Calculated properties

1. tetragonal Cu3GeS4 (#121): DFT (r2SCAN) bulk modulus 87 GPa
2. cubic HgCa2Ge (#225): DFT (r2SCAN) (remark: without LO-TO splitting) top optical phonon 183 cm-1
3. BaHo2NiO5 (Immm): r²SCAN+U net moment without 4f moments 0.00 μB per formula unit
4. orthorhombic Bi3Pd8Sr4Sb (#42): BEEF-vdW density of states within about 0.4 eV of the Fermi level 0.469 states/eV per atom
5. film of Ba2ZnAs2(110) [Ibam] on InGaAs2(100) [P-4m2] [zincblende (110)]: r²SCAN+rVV10 with HSE06 band edges valence offset (film less substrate) 0.488 eV, conduction offset (film less substrate) 1.05 eV
6. Ag(111) [Fm-3m]/4H SiC(11-20) interface, coincidence cell 2: r²SCAN+rVV10 (remark: this method failed a lab check: work of separation) work of separation 1.83 J/m²
7. SrBi2Al2O7 (R32): DFT (r2SCAN) theoretical band gap 3.87 eV
8. orthorhombic Al4PtCa (#63): DFT (r2SCAN) (remark: metallic, and in good metals electrons carry most of the heat) bulk over shear modulus 1.62, longitudinal sound speed 5.51 km/s, transverse sound speed 3.21 km/s, mean sound speed 3.56 km/s, Debye temperature 400 K, minimum lattice thermal conductivity 0.94 W/(m K)
9. orthorhombic IrLaGeSi (#63): DFT (r2SCAN) permittivity at 633 nm (ε1) 1.8, permittivity at 633 nm (ε2) 15
10. rhombohedral ScSb3Te6 (#166), Te interstitial, in the growth environment that most promotes this defect: r²SCAN+rVV10 with HSE06 band edges formation energy with Fermi level in mid gap 1.81 eV
11. monoclinic InTlMgCl4 (#8): DFT-PBEsol mean electronic relative permittivity 4.294, long-wavelength refractive index (mean over directions) 2.072
12. cubic GaAs, Sn incorporated on the Ga sublattice complexed with Zn incorporated on the Ga sublattice: DFT (r2SCAN) lowest energy found relative to the nearest pair (charge 0, 5.67 Å apart) 0.08 eV